Calculated properties

formula; symmetry; system; functional; remark; result
tetragonal Be2TeS; I-42d; -; a model fitted to full electron-phonon transport (PBEsol, on bands fitted to HSE06's, with spin-orbit coupling); -; optimal orientation-averaged p-type S²σ from a model fitted to full e-ph matrix elements 14 μW/(cm K²)
orthorhombic W3Zr2Si4; Pnma; -; r²SCAN; -; mean formation energy of a set of vacancies 1.11 eV
Pb(001)/Pb-terminated PbTiO3(100) stack; -; -; r2SCAN+rVV10 with HSE06 band edges; -; n-type barrier height 1.63 eV
monoclinic SrCsAsS4; P21/m; -; r2SCAN+rVV10 shifted to the HSE06 gap; -; "index of refraction at 589 nm for light polarized 47° from the c-axis 2.10; refractive index n along [010] at λ = 589 nm 2.16; real part of the refractive index at 589 nm with the electric field 28° off the a axis 2.17"
monoclinic ScBiS3; P21/m; lead dopant on a bismuth site; r2SCAN+rVV10 with HSE06 band edges; further charges may be stable; "transition level ε(0/−1) measured from the VBM 0.26 eV; transition level ε(0/−1) measured down from the CBM 1.55 eV"
Ag2AlSnSe4; I-4; -; r2SCAN+rVV10; -; total spin moment (SOC included) 0.79 μB per formula unit
tetragonal SnBe2GeP4; I-4; -; r2SCAN + SOC; -; "conductivity-to-relaxation-time ratio (undoped, a direction, 600 K) 0.00011 ×10¹⁸ per Ω m s; conductivity-to-relaxation-time ratio (undoped, a direction, 900 K) 0.0088 ×10¹⁸ per Ω m s; relaxation-time-normalized electrical conductivity of the undoped crystal parallel to the c axis at 600 K 5.8e-05 ×10¹⁸ per Ω m s; relaxation-time-normalized electrical conductivity of the undoped crystal parallel to the c axis at 900 K 0.0050 ×10¹⁸ per Ω m s"
orthorhombic SnPt3La4; Pmm2; -; r²SCAN; -; "5s-projected electron count per Sn site in the occupied bands 1.3; mean energy of the filled tin 5s states measured from the Fermi level -7.26 eV; 5p-projected electron count per Sn site in the occupied bands 2.8; mean energy of the filled tin 5p states measured from the Fermi level -1.86 eV"
tetragonal InNb; P4/mmm; -; r²SCAN; -; volume per atom 19.4 Å^3/atom
orthorhombic Sn2Cd2HgTe5; Imm2; -; GGA-PBEsol; -; lowest optical-branch frequency at the BZ center (negative for an imaginary mode) 26.69 1/cm
rhombohedral Ir3Y2Si; R-3m; -; r²SCAN; -; "Fermi-level density of states g(E_F) in the presence of SOC 0.60 per eV per atom; spin-orbit-corrected cohesive energy E_coh 6.33 eV per atom"
trigonal Ca2AsP; P3m1; -; r2SCAN+rVV10 shifted to the HSE06 gap; -; "theoretical offset of the absorption onset above the band gap 1.68 eV; threshold energy for direct absorption of 10 per micrometer 2.37 eV; α_direct at λ = 589 nm 0.56 per μm; photovoltaic efficiency limit of a 0.5 μm film from direct optical transitions 2.9 %"
orthorhombic V3Ti2B2N3; Cmmm; Cu in dilute solid solution; r²SCAN; -; "ΔH_sol(Cu) 2.22 eV; copper solution energy E_sol at saturation 2.22 eV; change in supercell volume due to one Cu atom 1.0 Å3; heat of solution at saturation minus that from the element 0.00 eV"
orthorhombic SnZnCd2F8; Cmmm; -; r²SCAN; -; formation enthalpy -2.42 eV per atom
triclinic C6H12MnO14P2; P-1; -; r2SCAN + SOC; -; μ₀M_spin 0.18 T
hexagonal PdBaO3; P63mc; conduction electrons; HSE06 + SOC; -; "absolute Seebeck coefficient S(T = 900 K) at doping level N = 1e+18 cm⁻³ -828 μV K⁻¹; absolute Seebeck coefficient S(T = 900 K) at doping level N = 1e+19 cm⁻³ -630 μV K⁻¹; absolute Seebeck coefficient S(T = 900 K) at doping level N = 1e+20 cm⁻³ -432 μV K⁻¹; absolute Seebeck coefficient S(T = 900 K) at doping level N = 1e+21 cm⁻³ -236 μV K⁻¹"
monoclinic Na5SiAs3; P21/c; -; strained cells' stresses (r2SCAN); -; longitudinal modulus M passed to AMSET 52 GPa
orthorhombic GaIr3La4; Pmm2; -; r²SCAN; -; "nearest-neighbour Ir–Ga distance 2.59 Å; nearest-neighbour La–Ir distance 2.84 Å"
LiCuSnTe2; Pnma; (101) surface; r2SCAN+rVV10; -; γ_surf 0.31 J/m2
monoclinic In2Ag2Te3S; C2; -; r2SCAN + SOC; The undoped crystal's own electrons and holes change the coefficient by 10 μV/K or more up to 10¹⁸ per cm³ at 600 K and up to 10¹⁹ at 900 K, and the second set's often at heavier doping and lower temperature too. Those values, of which some even have their sign reversed, hang on the gap, and on giving electrons and holes the same relaxation time. r2SCAN usually makes a gap too narrow. HSE06 gives these bands a gap of 0.94 eV; "largest principal value of the undoped σ/τ tensor at room temperature 4.6e-05 ×10¹⁸ per Ω m s; largest principal value of the undoped σ/τ tensor at 600 K 0.022 ×10¹⁸ per Ω m s; largest principal value of the undoped σ/τ tensor at 900 K 0.22 ×10¹⁸ per Ω m s; σ_2/τ (undoped, 300 K) 3.2e-05 ×10¹⁸ per Ω m s; σ_2/τ (undoped, 600 K) 0.016 ×10¹⁸ per Ω m s; σ_2/τ (undoped, 900 K) 0.17 ×10¹⁸ per Ω m s"
rhombohedral CoB2SnO6; R-3; phosphorus dopant on an oxygen site, sublattice concentration 1/18; HSE; -; "theoretical maximum gap around the Fermi energy 2.214 eV; theoretical occupied-unoccupied gap 2.214 eV; net spin magnetisation per cell 8 μ_B; maximum atom-resolved spin moment 2.764 μ_B"
monoclinic Au3Ca3Si; C2/m; -; r²SCAN; -; "Ca 3d projected DOS at the Fermi level (states/eV per Ca atom) 0.37; Au 5d projected DOS at the Fermi level (states/eV per Au atom) 0.071; Si 3p projected DOS at the Fermi level (states/eV per Si atom) 0.68"
BaSnO3(100) [Pm-3m] covered by SnO(001) [P4/nmm]; -; -; r2SCAN+rVV10; -; "work of separation W_sep 0.810 J/m2; minimum interfacial distance 2.25 Å; dipole potential step across the interface -0.00273 eV"
orthorhombic In2CuPd5; Pbam; -; r²SCAN; -; "4d-projected electron count per Pd site in the occupied bands 9.4; mean energy of the filled palladium 4d states measured from the Fermi level -2.64 eV; 3d-projected electron count per Cu site in the occupied bands 9.8; mean energy of the filled copper 3d states measured from the Fermi level -2.12 eV; 5s-projected electron count per In site in the occupied bands 1.1; mean energy of the filled indium 5s states measured from the Fermi level -6.06 eV"